Simulation summary

Calculations on ordered Sn0.25Ge0.75O2 [Cmmm] (temperature: 300, carriers: electrons, doping: 19) with DFT (r2SCAN) yield a ratio of the best axis's peak power factor with electrons at 300 K by AMSET to the worst axis's at that doping of 1.2, a peak figure of merit with electrons at 300 K for an assumed lattice of 0.11, an electrons' deformation potential of 12.5 eV, an electronic permittivity, as AMSET was given it of 4.1, a static permittivity, as AMSET was given it of 13.5 and a polar phonon's effective energy of 76 meV.